First-principles data

crystal	space group	theory	heat capacity at constant volume (50 K) [J/(mol K)]	heat capacity at constant volume (100 K) [J/(mol K)]	heat capacity at constant volume (200 K) [J/(mol K)]	heat capacity at constant volume (298 K) [J/(mol K)]	heat capacity at constant volume (600 K) [J/(mol K)]	heat capacity at constant volume (1000 K) [J/(mol K)]
monoclinic CaSr5Te6	C2/m, No. 12	r²SCAN+rVV10	156	248	284	293	298	299
CoErO3 perovskite	-	r²SCAN+U	12.0	33.0	70.5	92.5	115.0	121.0
orthorhombic CdSTe4Zn4	Imm2, No. 44	r²SCAN+rVV10	100	178	226	238	247	248
NaBa4CuO4(CO3)2	I-42m	DFT (r2SCAN)	92	193	286	333	400	428